DFT results

compound & symmetry & theory & Pugh's ductility index (B/G) & compressional wave velocity [km s⁻¹] & sound velocity v$_{T}$ (shear mode) [km s⁻¹] & v$_{m}$ [km s⁻¹] & θ$_{D}$ [K] & minimal lattice thermal conductivity (k$_{min}$) [W m-1 K-1] \\
\hline
SrB4S7 & Pmn21 & r2SCAN & 1.30 & 6.86 & 4.23 & 4.66 & 549 & 1.3 \\